TASK gives Ga substituting for Nb (3-fold site) in Ba5Nb4O15 in P-3m1 (1 in 4) a net spin moment of the cell of 2.008 μB and a largest spin moment on one atom of 0.593 μB.
r²SCAN+rVV10 predicts that Mn on the In site in indium nitride InN (1 in 18) has a net spin moment of the cell of 3.926 μB and a largest spin moment on one atom of 3.409 μB.
HSE predicts that Y on the Ca site in calcium lanthanum silver fluoride Ca2LaAgF8 in I4/mmm (1 in 4) (remark: doubtful) has a net spin moment of the cell of 0.000 μB and a largest spin moment on one atom of 0.000 μB.
r²SCAN+rVV10 predicts that Ru on the Ir site (4-fold site) in scandium vanadium iridium boride Sc2VIr5B2 in P4/mbm (1 in 20) (remark: doubtful) has a net spin moment of the cell of 6.358 μB.